DFT results

crystal; space group; functional; r2SCAN isobaric heat capacity at 300 K [J/(mol K)]; experiment
CrB-type NbB; Cmcm; r2SCAN, quasi-harmonic to first order, at constant pressure, with the electrons' part, if any; 37.2; -
zirconium cobalt germanide (Zr6Co16Ge7); No. 225; r2SCAN, quasi-harmonic to first order, at constant pressure, with the electrons' part, if any; 687; -
Ti4GeSi3; No. 11; r2SCAN, quasi-harmonic to first order, at constant pressure, with the electrons' part, if any; 175.2; -
potassium lithium aluminum arsenide (K2LiAlAs2); No. 72; r2SCAN+rVV10, quasi-harmonic to first order, at constant pressure, with the electrons' part, if any; 141.6; -
tantalum silicide (TaSi2); No. 70; r2SCAN, quasi-harmonic to first order, at constant pressure, with the electrons' part, if any; 66.0; TaSi2 (P6222): heat capacity = 70.95 J/(mol K) (300 K, sample contains 1.30 wt% C)
NaTi3N4; R-3m; r2SCAN, quasi-harmonic to first order, at constant pressure, with the electrons' part, if any; 156.8; -
Ba2YCu3O7; Pmmm; r2SCAN, quasi-harmonic to first order, at constant pressure, with the electrons' part, if any; 286; heat capacity = 287 J/(mol K) (ceramic, 297 K, 86% dense)
zinc beryllium sulfide (Zn3BeS4); No. 121; r2SCAN+rVV10, quasi-harmonic to first order, at constant pressure, with the electrons' part, if any; 172.8; -
CaAs2O6; No. 162; r2SCAN, quasi-harmonic to first order, at constant pressure, with the electrons' part, if any; 156.6; -
Fe2CoGa; F-43m; r2SCAN, quasi-harmonic to first order, at constant pressure, with the electrons' part, if any; 97.2; -
chalcopyrite CuGaS2; -; r2SCAN+rVV10, quasi-harmonic to first order, at constant pressure, with the electrons' part, if any; 90.0; heat capacity = 89.2 J/(mol K) (single crystal)
Nb3AsTe3; No. 176; r2SCAN, quasi-harmonic to first order, at constant pressure, with the electrons' part, if any; 170.1; -
MgTi(BO3)2; No. 148; r2SCAN, quasi-harmonic to first order, at constant pressure, with the electrons' part, if any; 155; -
magnesium cadmium sulfide (Mg4CdS5); No. 87; r2SCAN, quasi-harmonic to first order, at constant pressure, with the electrons' part, if any; 234; -
nickel silicide (NiSi2); No. 225; r2SCAN, quasi-harmonic to first order, at constant pressure, with the electrons' part, if any; 65.4; -
FeB-type HfSi; No. 62; r2SCAN, quasi-harmonic to first order, at constant pressure, with the electrons' part, if any; 44.8; -